First-principles data

Task: estimate the r2SCAN+U result for KCoCl3 (#194).
Answer: electron effective mass m* 40.00 m0

Task: estimate the r2SCAN result for CoSb2-type IrN2 (-2.25% biaxial strain in the (100) plane, other dimensions held).
Answer: electron effective mass m* 1.63 m0